Computed values

| Compound | Space group | Method | Result |
|---|---|---|---|
| AgAu4Pt | No. 65 | DFT (r2SCAN) | states at Fermi level with spin-orbit coupling 0.29 per eV per atom |
| Cs2NpIr3O12 | R-3m | DFT (r2SCAN) | states at Fermi level with spin-orbit coupling 0.50 per eV per atom |
| Bi4PdPt3Sr2 | No. 115 | r2SCAN+rVV10 | states at Fermi level with spin-orbit coupling 0.51 per eV per atom |
| HgMnTiI6 | P312 | r2SCAN+U+rVV10 | states at Fermi level with spin-orbit coupling 0.03 per eV per atom |
| Mg3Au2Zn9 | Immm | DFT (r2SCAN) | states at Fermi level with spin-orbit coupling 0.27 per eV per atom |
| Eu4NiO12Re2 | No. 160 | r2SCAN+U | states at Fermi level with spin-orbit coupling 1.07 per eV per atom |
| B2Ir5Mg2Mn | No. 127 | DFT (r2SCAN) | states at Fermi level with spin-orbit coupling 0.26 per eV per atom; cohesive energy with spin-orbit coupling 5.61 eV/atom |
| SrCu6Sn6 | Immm | DFT (r2SCAN) | states at Fermi level with spin-orbit coupling 0.31 per eV per atom |
| MoSi2-type AlAu2 | - | DFT (r2SCAN) | states at Fermi level with spin-orbit coupling 0.23 per eV per atom |
| Sr2CoHfO6 | P4/mmm | r2SCAN+U | states at Fermi level with spin-orbit coupling 0.08 per eV per atom |
| TaTe8V3 | No. 187 | r2SCAN+rVV10 | states at Fermi level with spin-orbit coupling 0.42 per eV per atom |
| InPt4Sc5 | No. 123 | DFT (r2SCAN) | states at Fermi level with spin-orbit coupling 0.53 per eV per atom |
| Y5Te | Cm | DFT (r2SCAN) | states at Fermi level with spin-orbit coupling 0.67 per eV per atom |
| As4HfPd4TiZr | No. 6 | DFT (r2SCAN) | states at Fermi level with spin-orbit coupling 0.14 per eV per atom |
| Ga5SbSc6 | No. 65 | DFT (r2SCAN) | states at Fermi level with spin-orbit coupling 0.65 per eV per atom |
| Au8Pt4Y | No. 139 | DFT (r2SCAN) | states at Fermi level with spin-orbit coupling 0.40 per eV per atom |
| Au3Cd | No. 221 | DFT (r2SCAN) | states at Fermi level with spin-orbit coupling 0.30 per eV per atom |
| Se3TeY4 | No. 221 | r2SCAN+rVV10 | states at Fermi level with spin-orbit coupling 0.52 per eV per atom |
| LaY2Au6 | Immm | DFT (r2SCAN) | states at Fermi level with spin-orbit coupling 0.49 per eV per atom |
| VWMn4 | F-43m | DFT (r2SCAN) | states at Fermi level with spin-orbit coupling 1.01 per eV per atom; cohesive energy with spin-orbit coupling 4.05 eV/atom |
| CoHf6Ir5 | No. 10 | DFT (r2SCAN) | states at Fermi level with spin-orbit coupling 0.52 per eV per atom; cohesive energy with spin-orbit coupling 6.95 eV/atom |
| Al2Au4Ca | No. 139 | DFT (r2SCAN) | states at Fermi level with spin-orbit coupling 0.29 per eV per atom |
| AlFePt | No. 63 | DFT (r2SCAN) | states at Fermi level with spin-orbit coupling 0.37 per eV per atom; cohesive energy with spin-orbit coupling 5.09 eV/atom |
| Au3Ca2Sn5 | No. 36 | DFT (r2SCAN) | states at Fermi level with spin-orbit coupling 0.34 per eV per atom |